{"compound": "Y2InN", "space_group": "P63/mmc, #194", "system": "(10-10) facet", "method": "r²SCAN", "electron work function [eV]": 3.13}
{"compound": "Ti5NbBi2", "space_group": "P-4m2, #115", "system": "(001) facet, terminated by half a plane of Ti over Bi", "method": "r²SCAN", "electron work function [eV]": 3.47}